First-principles data

At the r2SCAN+rVV10 level, BeSi$_{2}$Sb$_{2}$ in #141 shows a cell volume V (20 atoms) of 466.2 Å³ and a volume per atom of 23.31 Å³.
According to TM, PuSb in Pm-3m has a cell volume V (2 atoms) of 51.05 Å³.
At the r2SCAN level, C1b MnNiSb shows a cell volume V of 205.0 Å³, a number of atoms in the cell of 12 and a volume per atom of 17.08 Å³.
According to r2SCAN, WRe$_{2}$Rh$_{3}$ in #13 has a cell volume V (12 atoms) of 170.5 Å³.
According to PBEsol, rock-salt CsCl in Fm-3m has a cell volume V (Z = 4) of 328.5 Å³.
According to r2SCAN, Cr3N2 in I4/mmm has a cell volume V of 99.60 Å³ and a number of formula units Z of 2.
According to HSE06, Pt$_{4}$Pd$_{6}$LiCu in #139 has a cell volume V of 346.6 Å³ and a number of atoms in the cell of 24.
According to rev-vdW-DF2, corrosive sublimate (HgCl$_{2}$) in #164 (remark: doubtful: two programs disagree under rev-vdW-DF2) has a cell volume V (Z = 1) of 77.61 Å³ and a volume per atom of 25.87 Å³.
At the rigid-ion Morse (force field) level, Ba$_{2}$TiSnO$_{6}$ in #123 shows a cell volume V (10 atoms) of 134.2 Å³.
According to PET-OMat-S (machine-learned potential), Sr$_{2}$Zn$_{2}$SiGe in #187 has a cell volume V (6 atoms) of 148.5 Å³.
According to SG4, Fr$_{2}$KLaI$_{6}$ in #225 has a cell volume V (Z = 4) of 2140 Å³.
According to PBE+D3, corundum-type Mg$_{4}$Ta$_{2}$O$_{9}$ has a cell volume V (30 atoms) of 325.2 Å³ and a volume per atom of 10.84 Å³.
According to rVV10, C$_{14}$H$_{10}$In$_{2}$Cl$_{4}$O$_{4}$ in #2 (remark: doubtful: it relaxed to a cell whose proportions differ from the given one's by over 8%) has a cell volume V of 439.1 Å³, a number of atoms in the cell of 34 and a volume per atom of 12.92 Å³.
According to BEEF-vdW, K$_{2}$CuNbS$_{4}$ in #70 has a cell volume V (64 atoms) of 1777 Å³.
According to r2SCAN, BeCd2O3 in Imm2 has a cell volume V (Z = 2) of 148.1 Å³.
According to PBE, Ta$_{2}$CrFe$_{3}$ in #63 has a cell volume V (24 atoms) of 312.0 Å³ and a volume per atom of 13.00 Å³.
According to r2SCAN, ScIrZn$_{2}$ in #139 has a cell volume V (Z = 2) of 121.1 Å³ and a volume per atom of 15.14 Å³.
At the AM05 level, BaMg in P4/mmm shows a cell volume V (2 atoms) of 79.79 Å³.
According to PET-OMAD-S (machine-learned potential), TaNiCuAl in #216 has a cell volume V of 212.9 Å³ and a number of atoms in the cell of 16.
According to r2SCAN+rVV10, Ca$_{3}$Zn$_{4}$ in #71 has a cell volume V (14 atoms) of 334.3 Å³.
At the PBEsol level, TaRhNiAu in #119 shows a cell volume V of 115.0 Å³, a number of formula units Z of 2 and a volume per atom of 14.37 Å³.
At the r2SCAN+U level, Cu$_{3}$Be$_{2}$O$_{5}$ in #131 shows a cell volume V (Z = 2) of 182.0 Å³ and a volume per atom of 9.100 Å³.
At the r2SCAN level, ZrIrBe in #189 shows a cell volume V of 140.0 Å³ and a number of atoms in the cell of 9.
According to LDA, Tl$_{2}$BiAsSnS$_{6}$ in #143 has a cell volume V of 275.0 Å³ and a number of formula units Z of 1.